Ga₂SiO₄F₂ [Pnma], 300 K; r²SCAN; lattice thermal conductivity within one 100 nm grain (a): 5.9 W/(m K); lattice thermal conductivity within one 100 nm grain (b): 5.9 W/(m K); lattice thermal conductivity within one 100 nm grain (c): 6.3 W/(m K)
AgAuSe₄ [P2/c], 600 K; r²SCAN; lattice thermal conductivity within one 100 nm grain (a): 0.62 W/(m K); lattice thermal conductivity within one 100 nm grain (b): 0.32 W/(m K); lattice thermal conductivity within one 100 nm grain (c): 0.81 W/(m K)
beta-Ba₃Y(BO₃)₃, 600 K; r²SCAN; lattice thermal conductivity within one 100 nm grain (a): 0.89 W/(m K); lattice thermal conductivity within one 100 nm grain (b): 0.89 W/(m K); lattice thermal conductivity within one 100 nm grain (c): 1.1 W/(m K)
NaLiNi(PO₄)F [P2₁/c], 300 K; r2SCAN+U; lattice thermal conductivity within one 100 nm grain (a): 1.9 W/(m K); lattice thermal conductivity within one 100 nm grain (b): 2.1 W/(m K); lattice thermal conductivity within one 100 nm grain (c): 2.3 W/(m K)
Eu₂BN₂Br [R3̄m], 600 K; r²SCAN; lattice thermal conductivity within one 100 nm grain (a): 2.0 W/(m K); lattice thermal conductivity within one 100 nm grain (b): 2.0 W/(m K); lattice thermal conductivity within one 100 nm grain (c): 1.1 W/(m K)
LuMoO4Cl [P-1], at 600 K; r²SCAN; lattice thermal conductivity within one 100 nm grain (a): 1.3 W/(m K); lattice thermal conductivity within one 100 nm grain (b): 1.4 W/(m K); lattice thermal conductivity within one 100 nm grain (c): 1.4 W/(m K)
MnSnO₄ [Cmmm], 600 K; r2SCAN+U; lattice thermal conductivity within one 100 nm grain (a): 11 W/(m K); lattice thermal conductivity within one 100 nm grain (b): 7.8 W/(m K); lattice thermal conductivity within one 100 nm grain (c): 17 W/(m K)
WP₃O₉ [Cc], 300 K; r2SCAN+U; lattice thermal conductivity within one 100 nm grain (b): 0.87 W/(m K)
Gd₂SiO₄Te [Pbcm], 600 K; r²SCAN; lattice thermal conductivity within one 100 nm grain (a): 1.2 W/(m K); lattice thermal conductivity within one 100 nm grain (b): 1.6 W/(m K); lattice thermal conductivity within one 100 nm grain (c): 1.0 W/(m K)
GaSe [P-6m2], at 300 K; r2SCAN+rVV10; lattice thermal conductivity within one 100 nm grain (a): 12 W/(m K); lattice thermal conductivity within one 100 nm grain (b): 12 W/(m K); lattice thermal conductivity within one 100 nm grain (c): 0.73 W/(m K)
HfSnS4 [P2/m], at 600 K; r2SCAN+rVV10; lattice thermal conductivity within one 100 nm grain (a): 1.7 W/(m K); lattice thermal conductivity within one 100 nm grain (b): 3.1 W/(m K); lattice thermal conductivity within one 100 nm grain (c): 0.49 W/(m K)
Mg2ZnRuO6 [R3], at 600 K; r²SCAN; lattice thermal conductivity within one 100 nm grain (a): 1.6 W/(m K); lattice thermal conductivity within one 100 nm grain (b): 1.6 W/(m K); lattice thermal conductivity within one 100 nm grain (c): 1.4 W/(m K)